DFT results

- L21 SnVFe2: r2SCAN bulk modulus 152 GPa